Computed values

| Formula | Space group | System | Functional | Result | measured |
|---|---|---|---|---|---|
| D022 MoNi₃ | - | neutral Mo-site vacancy (V(Mo)), supercell size: 36 atoms | LDA | DOS within ~0.4 eV of EF 0.812 states/eV per atom | - |
| D022 VPt₃ | I4/mmm, #139 | - | PBEsol | DOS within ~0.4 eV of EF 0.952 states/eV per atom; spin polarization near the Fermi level 17.33 %; largest atomic spin magnetic moment 0.511 μ_B | VPt3 (phase not stated): ordered moment 1 μB (for V, 1.7 K, atomically ordered) |